Computed values

r2SCAN predicts that trigonal Ga4N3As in P3m1 has a volume of the conventional unit cell (Z = 1) of 110.2 Å³ and a volume per atom of 13.78 Å³.
r2SCAN predicts that ilmenite-type NaMgCl3 has a volume of the conventional unit cell (hexagonal axes) of 682.8 Å³, a number of formula units Z of 6 and a volume per atom of 22.76 Å³.
PBE gives wurtzite MgS in P63mc a volume of the conventional unit cell of 94.21 Å³ and a number of formula units Z of 2.
r2SCAN predicts that orthorhombic TiRhPdAg in Pmmm has a volume of the conventional unit cell (4 atoms) of 60.02 Å³.